Calculated properties

When zinc phosphorus triselenide (R-3) is calculated with HSE, the optical permittivity ε_opt is 7.23, the refractive index n is 2.69, the optical anisotropy Δn is 0.643, the sub-bandgap reflectance is 0.209 and the electronic contribution to the polarizability is 36.7 Å³ per formula unit.
We ran r²SCAN on Sr3Ni4Ge4 (I-43m) and found that its real part of the dielectric function at 633 nm is -4.6 and its imaginary permittivity ε″ at 633 nm is 17.
We ran r2SCAN shifted to the HSE06 gap on AgCuVO4 (I-4) and found that its calculated absorption threshold measured from the band-gap energy is 0.25 eV, its direct optical absorption onset E_onset at 10 μm⁻¹ is 2.61 eV, its α_direct at λ = 589 nm is 0.00 per μm and its ideal solar conversion efficiency of a 0.5 micron thick PV cell without phonon-assisted absorption is 9.1 %.
When a Cu-on-Mg substitution (Cu_Mg) in magnesium metaphosphate (C2/c) (4c lattice site at (0.25, 0.25, 0) in reduced coordinates) is calculated with r2SCAN with HSE06 band edges, the number of unpaired electrons in the +1 charge state is 2, the number of unpaired electrons in the 0 charge state is 1 and the number of unpaired electrons in the -1 charge state is 0.00.
We ran r²SCAN on LiInSi2O6 (C2/c) and found that its RMS atomic displacement (Li, a axis, 298 K) is 0.132 Å, its r.m.s. amplitude of vibration of lithium parallel to the b axis at 298 K is 0.123 Å, its rms displacement of Li along c at 298 K is 0.099 Å, its RMS atomic displacement (In, a axis, 298 K) is 0.070 Å, its r.m.s. amplitude of vibration of indium parallel to the b axis at 298 K is 0.071 Å and its rms displacement of In along c at 298 K is 0.061 Å.
We ran r2SCAN+rVV10 on SrO(100)/AlSb(110) and found that its work of separation W_sep is 0.76 J/m^2, its shortest interatomic distance across the interface is 1.79 Å and its interface dipole is -3.12 eV.
When bismuth monosulfide (P-3m1) is calculated with r2SCAN+rVV10 (remark: metallic, and in good metals electrons carry most of the heat), the B/G is 1.96, the longitudinal sound velocity vL is 2.88 km/s, the shear sound velocity is 1.59 km/s, the average acoustic velocity is 1.77 km/s, the Debye temperature TD is 174 K and the minimum lattice thermal conductivity is 0.37 W/m·K.
When K2Na2ThO4 (C2/m) is calculated with r²SCAN, the E_above_hull is 11 meV/atom, the crystal binding energy relative to isolated atoms is 4.67 eV per atom, the D_calc is 4.17 g/cc and the ΔHf (incl. SOC) is -2.317 eV per atom.